| Crystal | Symmetry | System | Theory | Remark | Result |
|---|---|---|---|---|---|
| copper magnesium titanium selenide Cu2MgTiSe4 | No. 121 | - | DFT (r2SCAN) | - | clamped-ion dielectric permittivity ε(∞) 9.64; ionic dielectric constant 2.90; refractive index n 3.10; n_max − n_min 0.359; reflectivity below the band gap 0.263; electronic part of the polarisability (αel) 32.3 Å³ per formula unit |
| intermetallic PtAuAl4 | No. 123 | - | DFT (r2SCAN) | - | bare Drude plasma energy 7.75 eV; unscreened plasma energy (minimum over polarisation directions) 7.61 eV; energy of the lowest plasmon mode 2.76 eV; photon-energy span of the clear window above the plasmon 0.00 eV; plasmonic FOM (−Re ε/Im ε) at 633 nm 4.0; solar absorptance αs (opaque) 20 % |
| gold germanide Au3Ge | No. 139 | - | DFT (r2SCAN) | - | bulk modulus B0 127 GPa |
| cadmium zinc oxide CdZn3O4 | No. 160 | -0.8% biaxial strain in the (11-20) plane | DFT (r2SCAN) | - | atomic volume 12.7 A^3/atom |
| intermetallic Mg4Pt2Au3 | No. 12 | - | DFT (r2SCAN) | - | N(EF) including spin-orbit coupling 0.24 per eV per atom |
| SrLaMnFeO6 | Cm | - | r²SCAN+U | - | magnetization 0.80 T |
| a-O0.6667Hf0.3333 | - | Ir_Hf | hybrid DFT (HSE06) | this method failed its lab check; a learned potential made the glass | σ of ε(+1/0) − E_VBM over sites 0.15 eV; σ of ε(0/-1) − E_VBM over sites 0.26 eV; σ of ε(-1/-2) − E_VBM over sites 0.75 eV; σ of ε(-2/-3) − E_VBM over sites 0.38 eV; σ of ε(-1/-3) − E_VBM over sites 0.54 eV |
| calcium gold boride CaAu3B | No. 187 | - | MACE-MPA-0 (machine-learned potential) | - | atomic volume 18.3 A^3/atom |